{"formula": "Cr2MgSi2", "sg": "I4/mmm, No. 139", "case": "double counting: fixed, bands: pbesol, kelvin: 600", "xc": "PBEsol+DMFT at 600 K with a fixed double counting, paramagnetic", "calculated paramagnetic-phase band gap from dynamical mean-field theory [eV]": 0.0, "DMFT mass enhancement": 3.53, "Sommerfeld parameter γ per f.u. in dynamical mean-field theory (DMFT) [mJ/(mol K²)]": 68.1, "long-lived local magnetic moment (DMFT) [μ_B]": 1.74, "instantaneous on-site magnetic moment m_inst (DMFT) [μ_B]": 2.63}
{"formula": "O7STe2", "sg": "Pmn2_1, No. 31", "case": "negative charge carriers (e⁻)", "xc": "r2SCAN + SOC", "Seebeck coefficient S at room temperature and doping concentration 1e+18 cm⁻³ [uV/K]": -601, "Seebeck coefficient S at room temperature and doping concentration 1e+19 cm⁻³ [uV/K]": -404, "Seebeck coefficient S at room temperature and doping concentration 1e+20 cm⁻³ [uV/K]": -221, "Seebeck coefficient S at room temperature and doping concentration 1e+21 cm⁻³ [uV/K]": -88}
{"formula": "DyP2Pt8", "sg": "C2/m, No. 12", "xc": "r2SCAN", "ħω_p (intraband, unscreened) [eV]": 3.72, "lowest bare plasma energy over all polarisations [eV]": 3.21, "plasmonic FOM (−Re ε/Im ε) at 633 nm": 0.13, "opaque-surface solar absorptance α_sol [%]": 40, "visible transmittance T_vis at a film thickness of 10 nm [%]": 22, "average interband ε₂ between 800 and 2500 nm": 43}
{"formula": "tetragonal tin dioxide (101)/rhombohedral calcium hexafluoroplatinate (11-20) heterojunction", "xc": "r2SCAN+rVV10 with HSE06 band edges", "valence band lineup (SnO2 measured from CaPtF6) [eV]": 0.725, "conduction band lineup (SnO2 measured from CaPtF6) [eV]": -1.07}
{"formula": "orthorhombic zinc germanium dinitride", "case": "substitutional Cr on the Zn site", "xc": "r2SCAN with HSE06 band edges", "(+/2+) double donor level above the valence band [eV]": 1.27, "(+/2+) double donor level below the conduction band [eV]": 1.98, "(0/+) donor level above the valence band [eV]": 2.40, "(0/+) donor level below the conduction band [eV]": 0.85}
{"formula": "CuIn2Pt2SbZr3", "sg": "I-4m2, No. 119", "xc": "r2SCAN", "crystallographic density Dx [g/cc]": 9.42, "decomposition energy ΔEd (compound minus competing phases) [meV atom⁻¹]": 20, "cohesive energy (E_coh) [eV per atom]": 5.24}
{"formula": "Zn3Ga2Se6", "sg": "R3", "xc": "HSE06", "calculated band gap [eV]": 2.23}
{"formula": "glassy As–Se–S (47 at.% As, 11.7 at.% Se and 41.3 at.% S)", "xc": "r2SCAN+D3", "remark": "a learned potential made the glass", "calculated gap without tail states [eV]": 1.897}